Simulation summary

Crystal, Symmetry, System, Method, Electron work function [eV]
ZrRhSn, P-62m, "(11-21) surface, ending in half a plane of Rh over 2 Rh", DFT (r2SCAN), 4.0